DFT results

MgBi2Te4 (R-3m) was studied in PET-OMat-S+D3(BJ) (machine-learned potential), where its volume of the unit cell (hexagonal axes, 21 atoms) equals 655.1 Å³.